Simulation summary

## orthorhombic NpBi2CaO8 [Cmmm]
DFT (r2SCAN) results
E_above_hull: 70 meV atom⁻¹
cohesive energy E_c: 4.92 eV atom⁻¹
density of states at the Fermi level: 0.15 per eV per atom
band-structure Sommerfeld coefficient γ_band: 4.3 mJ/(mol K²)
volumetric mass density: 7.56 g cm⁻³
energy of formation including the spin-orbit interaction: -2.046 eV atom⁻¹

## tetragonal Sn2Ni9Nb [P4/mmm]
DFT (r2SCAN) results
E_above_hull: 1 meV atom⁻¹
cohesive energy E_c: 4.75 eV atom⁻¹
density of states at the Fermi level: 0.35 per eV per atom
band-structure Sommerfeld coefficient γ_band: 9.7 mJ/(mol K²)
volumetric mass density: 9.60 g cm⁻³
energy of formation including the spin-orbit interaction: -0.184 eV atom⁻¹

## Sr6ZnAl2 [Immm]
DFT (r2SCAN) results
E_above_hull: 81 meV atom⁻¹
cohesive energy E_c: 2.24 eV atom⁻¹
density of states at the Fermi level: 0.65 per eV per atom
band-structure Sommerfeld coefficient γ_band: 13.86 mJ/(mol K²)
volumetric mass density: 3.00 g cm⁻³

## CsLiCuP [R3m]
DFT (r2SCAN) results
E_above_hull: 64 meV atom⁻¹
cohesive energy E_c: 2.84 eV atom⁻¹
density of states at the Fermi level: 0.05 per eV per atom
band-structure Sommerfeld coefficient γ_band: 0.48 mJ/(mol K²)
volumetric mass density: 4.16 g cm⁻³

## orthorhombic ZrSc3 [Imm2]
DFT (r2SCAN) results
E_above_hull: 19 meV atom⁻¹
cohesive energy E_c: 4.43 eV atom⁻¹
density of states at the Fermi level: 1.09 per eV per atom
band-structure Sommerfeld coefficient γ_band: 10.24 mJ/(mol K²)
volumetric mass density: 3.86 g cm⁻³

## rhombohedral Cu2Te3 [R-3m]
r2SCAN+rVV10 results
E_above_hull: 67 meV atom⁻¹
cohesive energy E_c: 3.14 eV atom⁻¹
density of states at the Fermi level: 0.55 per eV per atom
band-structure Sommerfeld coefficient γ_band: 6.45 mJ/(mol K²)
volumetric mass density: 7.66 g cm⁻³
energy of formation including the spin-orbit interaction: 0.012 eV atom⁻¹

## tetragonal NiScB4 [I4/mmm]
DFT (r2SCAN) results
E_above_hull: 74 meV atom⁻¹
cohesive energy E_c: 6.11 eV atom⁻¹
density of states at the Fermi level: 0.27 per eV per atom
band-structure Sommerfeld coefficient γ_band: 3.78 mJ/(mol K²)
volumetric mass density: 4.35 g cm⁻³

## trigonal ZnSrIO6 [P312]
DFT (r2SCAN) results
E_above_hull: 68 meV atom⁻¹
cohesive energy E_c: 3.67 eV atom⁻¹
density of states at the Fermi level: 0.59 per eV per atom
band-structure Sommerfeld coefficient γ_band: 12.51 mJ/(mol K²)
volumetric mass density: 4.97 g cm⁻³
energy of formation including the spin-orbit interaction: -1.264 eV atom⁻¹